Computed values

Zr6TiAs2 [P-62m, no. 189] | r2SCAN | bare conduction-electron plasma energy Ep: 1.65 eV | smallest principal Drude plasma energy ħω_p: 1.53 eV | energy of the lowest-lying plasmon: 17.63 eV | plasmonic quality factor −ε1/ε2 at 633 nm: 0.12 | αs (opaque sample): 41 % | light transmittance τv of a 10 nm layer: 22 %
ScZr2As2 [P4/mbm, no. 127] | r2SCAN | bare conduction-electron plasma energy Ep: 1.92 eV | smallest principal Drude plasma energy ħω_p: 1.39 eV | energy of the lowest-lying plasmon: 18.26 eV | αs (opaque sample): 50 % | light transmittance τv of a 10 nm layer: 27 % | width of the hyperbolic frequency range: 0.00 eV
Zr3Pd2Al [P4/mmm, no. 123] | r2SCAN | bare conduction-electron plasma energy Ep: 4.54 eV | smallest principal Drude plasma energy ħω_p: 4.45 eV | energy of the lowest-lying plasmon: 13.12 eV | plasmonic quality factor −ε1/ε2 at 633 nm: 0.26 | αs (opaque sample): 39 % | light transmittance τv of a 10 nm layer: 28 %
TaVW4 [P4/mmm, no. 123] | r2SCAN | bare conduction-electron plasma energy Ep: 6.56 eV | smallest principal Drude plasma energy ħω_p: 6.11 eV | energy of the lowest-lying plasmon: 15.49 eV | plasmonic quality factor −ε1/ε2 at 633 nm: 0.04 | αs (opaque sample): 37 % | light transmittance τv of a 10 nm layer: 20 %